HfS2 (#87), on the lattice of TiS2 by HISS → calculated smallest direct gap 1.788 eV
ZrS2 (P63/mmc) by r2SCAN+D3(BJ) → onset of strong absorption (10 per μm) 1.474 eV, reflectance at 589 nm 29.34 %, refractive index at 589 nm 3.054, extinction coefficient at 589 nm 0.924, refractive index at 193 nm 2.148, extinction coefficient at 193 nm 1.978 [experiment: ZrS2 (P-3m1): refractive index = 3.14 (in the basal plane)]